First-principles data

CuAl (001) on MgSiAs2 (001) by r2SCAN+rVV10 with HSE06 band edges (remark: this method failed a lab check: a barrier's change between two metals on one substrate) -> n-type barrier height 0.94 eV, p-type barrier height 0.81 eV